First-principles data

[LAK] K2TaNbO6 (space group Fm-3m): unit-cell volume (40 atoms) = 518.8 Å³
[PET-MAD-S 1.6 (machine-learned potential)] Pt₂CuAl intermetallic (space group P4/mmm): unit-cell volume (4 atoms) = 55.45 Å³
[r²SCAN] SrPd₉Ge₃ (strontium palladium germanide) (space group C2/m): unit-cell volume (26 atoms) = 426.4 Å³
[r²SCAN] weberite-type Gd₃NbO₇ (space group Cmcm): unit-cell volume = 600.6 Å³, number of formula units Z = 4, volume per atom = 13.65 Å³
[MACE-MPA-0 (machine-learned potential)] Cr4Al3 (space group I4/mmm): unit-cell volume (Z = 2) = 182.3 Å³
[OFR2] HfZrSn₂As₂ (hafnium zirconium tin arsenide) (space group P4mm): unit-cell volume = 126.8 Å³, number of atoms in the cell = 6
[DFT-LDA] Mg₂Hf₅Zr₃Zn₂ intermetallic (space group Imm2): unit-cell volume (24 atoms) = 476.4 Å³, volume per atom = 19.85 Å³
[RPBE] tungsten silicide (space group P4/mmm): unit-cell volume (3 atoms) = 49.08 Å³, volume per atom = 16.36 Å³
[r2SCAN+rVV10] CsCuHfSe₃ (cesium copper hafnium selenide) (space group Cmcm): unit-cell volume (Z = 4) = 625.4 Å³
[SevenNet-0 (machine-learned potential)] HfAl intermetallic (space group P6̄m2): unit-cell volume = 39.26 Å³, number of atoms in the cell = 2
[r2SCAN+rVV10] Ta₂NbN₄ (tantalum niobium nitride) (space group I4/mmm): unit-cell volume (14 atoms) = 155.4 Å³
[r2SCAN-L] Sr₂N₂Cl (space group C2/c): unit-cell volume = 397.4 Å³, number of atoms in the cell = 20, volume per atom = 19.87 Å³
[GGA-PBE] GaAlAsSb (space group R3m): unit-cell volume (hexagonal axes) = 324.5 Å³, number of atoms in the cell = 12, volume per atom = 27.04 Å³
[PET-OMat-S (machine-learned potential)] In₂Ga₂N₃As (space group Pmm2): unit-cell volume = 131.4 Å³, number of atoms in the cell = 8
[rVV10] TiWS₂Te₂ (space group P3m1): unit-cell volume = 138.8 Å³, number of formula units Z = 1
[GFN1-xTB (tight binding)] fcc wolfram: unit-cell volume = 67.41 Å³, number of atoms in the cell = 4